DFT results

Crystal	Space group	Functional	Sn-site V_zz [×10²¹ V/m²]	Asymmetry parameter η of the Sn EFG tensor
Zn3Ga2Sn	C2/m	r2SCAN	-3.88	0.32